Simulation summary

## cubic TiCaO3
MACE-MPA-0 (machine-learned potential) results
volume of the conventional unit cell: 58.80 Å³
number of atoms in the cell: 5
volume per atom: 11.76 Å³

## In2CaSr2As4 (space group #12)
r2SCAN+D3(BJ) results
conventional cell volume (18 atoms): 500.5 Å³
volume per atom: 27.80 Å³

## AgCd3Sc8 (space group #12)
PET-OMAD-S (machine-learned potential) results
unit cell volume (Z = 2): 522.6 Å³

## Tl2CSe2S (space group #9)
DFT-r2SCAN results
cell volume V (24 atoms): 655.3 Å³

## WB2 (space group #166)
r2SCAN+SOC results
unit-cell volume (hexagonal axes): 85.81 Å³
number of formula units Z: 3
volume per atom: 9.534 Å³

## zinc-blende SnC
DFT (LDA) results
volume of the unit cell (Z = 4): 123.8 Å³

## ordered CGe0.5Si0.5 (space group #12)
DFT-PBE results
volume of the unit cell: 195.6 Å³
number of atoms in the cell: 16
volume per atom: 12.23 Å³

## α-BeSO4
rev-vdW-DF2 results
volume of the conventional unit cell (Z = 2): 139.1 Å³

## InAlB8P6Sb4 (space group #6)
r2SCAN+rVV10 results
conventional cell volume (20 atoms): 325.9 Å³

## ordered AlP0.8As0.2 (space group #160)
DFT-PBE results
unit cell volume (hexagonal axes): 641.1 Å³
number of atoms in the cell: 30

## In8Au3Cu (space group #89)
DFT-r2SCAN results
unit cell volume: 258.2 Å³
number of formula units Z: 1

## CuAu5 (space group #123)
DFT-PBEsol results
cell volume V (6 atoms): 96.44 Å³

## C (space group #148)
GFN1-xTB (tight binding) results
volume of the conventional unit cell (hexagonal axes): 129.9 Å³
number of atoms in the cell: 24

## Sn2TiSr2BaO9 (space group #156)
DFT-r2SCAN results
unit cell volume: 197.1 Å³
number of formula units Z: 1
volume per atom: 13.14 Å³

## Bi4NO4Br (space group #12)
DFT-PBEsol results
unit cell volume: 357.6 Å³
number of atoms in the cell: 20

## NbCuLi2Se4 (space group #111)
DFT-r2SCAN results
unit cell volume: 221.2 Å³
number of atoms in the cell: 8
volume per atom: 27.65 Å³